- Ca2Ni3AgSb4 (P-4m2): r2SCAN volume 20.9 Å³ per atom
- HgGa2Se2 (P-6m2): HSE06 calculated smallest direct gap 2.00 eV, calculated band gap including spin-orbit coupling 1.83 eV
- CaGeIrO6 (P-31c): r2SCAN basal-plane hole effective mass 2.7 m_0, effective mass of holes in the c direction 3.5 m_0
- Ag3Zn7Ga (P3m1): r2SCAN silver electric field gradient (V_zz) 5.82 ×10²¹ V/m², asymmetry parameter η of the Ag EFG tensor 0.68, gallium electric field gradient (V_zz) -3.44 ×10²¹ V/m², asymmetry parameter η of the Ga EFG tensor 0.00, Ga quadrupolar coupling constant C_Q (absolute value) 14.2 MHz, highest pure quadrupole resonance frequency of gallium 7.11 MHz
- (1 1 0) Ni5O4(AsO4)2 surface (C2/m), O-terminated, with O beneath: r2SCAN local magnetic moment of the topmost Ni atoms 0.77 μB
- NiAs-type AlAs: LAK D(E) averaged from about 0.4 eV below to about 0.4 eV above E_F 0.163 states/eV per atom
- Rb2H7P3O9 (P-1), electrons as charge carriers: HSE06 with spin–orbit coupling S at carrier concentration 1e+18 cm⁻³ and T = 300 K -576 uV/K, S at carrier concentration 1e+19 cm⁻³ and T = 300 K -379 uV/K, S at carrier concentration 1e+20 cm⁻³ and T = 300 K -193 uV/K, S at carrier concentration 1e+21 cm⁻³ and T = 300 K -46 uV/K
- Ta2NbN3 (P6_3/mmc), neutral B in an interstitial position, 48-atom supercell, elemental reference states: vdW-DF-cx (remark: doubtful: it includes the strain energy of another functional's geometry) E_form 3.06 eV
- Zr5Cd (P4/mmm): LDA D(E) averaged from about 0.2 eV below to about 0.2 eV above E_F 1.173 states/eV per atom
- Sr2ThF8 (I4/mmm): r2SCAN shifted to the HSE06 gap direct absorption edge (α = 1 μm⁻¹) 9.35 eV, calculated absorption edge offset above E_g 0.29 eV, direct absorption edge (α = 10 μm⁻¹) 9.49 eV, 589 nm absorption coefficient due to k-conserving transitions 0.00 per μm, ideal solar cell efficiency for a 0.5 μm thick absorber with direct absorption only 0.0 %
- Ga2InAsSb2 (Imm2), +3% uniaxial deformation along [001]: PBEsol (remark: without LO-TO splitting) top zone-centre optical mode 223 cm⁻¹
- BeHgS2 (R3m): ωB97X calculated minimum direct energy gap 6.451 eV
- La2Be31Si2 (P-6): r2SCAN ΔE_f -0.01 eV/atom
- YScIr (P-62m): r2SCAN wavelength of the dip in reflectivity 540 nm, reflectivity at the dip wavelength 41 %
- Na2HfS3 (C2/m): G0W0 with the Bethe-Salpeter equation (from r2SCAN) (remark: estimated for the indirect exciton, with the direct one at 3.40 eV) calculated G0W0+BSE optical gap 3.25 eV
- Sc6HfZr5 (C2/m): r2SCAN average Sc Bader charge 0.96 e, average Hf Bader charge -1.55 e, average Zr Bader charge -0.85 e
- (1 0 0) Y2Sb surface (P4/nmm), 6.6 Å thick film: r2SCAN D(E) averaged from about 0.2 eV below to about 0.2 eV above E_F 1.087 states/eV per atom
- 4H-NbSe2 (P-6m2): r2SCAN+rVV10, for the best-conducting or the mean polarisation (remark: above a zero of ε1 at 0.43 eV that is too damped to count) lowest plasmon energy (best-conducting or mean polarization) 20.70 eV
- RbK(OH)Br (P2_1/m): r2SCAN with spin–orbit coupling r²SCAN energy gap with spin-orbit interaction 4.20 eV
- (0001) TiAg2 surface (P-3m1): r2SCAN+D4 γ_surf 1.04 J/m2
- Fe2NiRuP2 (Pmc2_1): r2SCAN plasma frequency 2.50 eV, rms Fermi velocity ⟨v_F²⟩^(1/2) 2.60 ×10⁵ m/s, electrical resistivity times electron MFP 22.3 ×10⁻¹⁶ Ω m², minimum plasma frequency 2.15 eV, highest plasma frequency ω_p in any direction 2.84 eV, resistivity–mean free path product along the best axis 16.5 ×10⁻¹⁶ Ω m²
- P4mm PbTiO3(100) on I41/a BaMoO4(001): r2SCAN+rVV10 work of separation (WoS) 1.15 J/m2, minimum interfacial distance 2.17 Å, interfacial dipole energy 0.603 eV
- Fe2Ni3 (Fdd2): r2SCAN local magnetic moment on Fe 3.07 μB
- Cr0.062Si0.938Se2 (P2_1/c), random mixed crystal: r2SCAN+rVV10 average sphere-integrated spin moment magnitude per Cr atom 2.12 μB